Computed values

Calculations on Ga5Ru6Sc [Immm] with r2SCAN yield an E_f of -0.42 eV/atom.

With PBEsol, we obtain for Co4Pd3Ni [C222] a lowest ω_opt(Γ) (< 0 if imaginary) of 83.93 cm^-1.